Computed values

monoclinic Mg(NO3)2·2H2O (P21/c) | r²SCAN+rVV10 | theoretical Eg (direct): 4.14 eV
tetragonal NiBiSe2 (P4/nmm) | DFT-r2SCAN (remark: the magnetic order is undecided) | largest local moment: 0.27 Bohr magnetons | Js: 0.00 T | modulus of the electron spin polarization P(EF): 0.0 % | FM stabilisation energy against the most favourable competing order: 0.0 meV per magnetic atom